palladium tin phosphide Pd5SnP [P4/mmm] | SevenNet-0 (machine-learned potential) | volume of the unit cell (7 atoms) 112.3 Å³
S1 Se1 Zr2 [Imma] | SOGGA | volume of the unit cell 292.2 Å³ | number of formula units Z 4
lithium strontium bismuth bromide LiSrBi2Br [P4/nmm] | DFT (PBEsol) | unit cell volume 283.6 Å³ | number of formula units Z 2
MgSn [Pmmn] | MACE-MPA-0 (machine-learned potential) | cell volume V 98.06 Å³ | number of formula units Z 2
CsMgBr3 (cesium magnesium tribromide) [P6_3/mmc] | DFT-LDA | cell volume V 301.6 Å³ | number of atoms in the cell 10
titanium tin platinum sulfide Ti2SnPtS8 [P3m1] | rev-vdW-DF2 | volume of the conventional unit cell 241.5 Å³ | number of atoms in the cell 12
rubidium zinc titanium oxide Rb2ZnTiO4 [Cmc2_1] | r2SCAN meta-GGA | conventional cell volume (Z = 4) 580.2 Å³
La-Cu-Ni compound La3CuNi [Cmcm] | HSE12s | unit cell volume 541.5 Å³ | number of atoms in the cell 20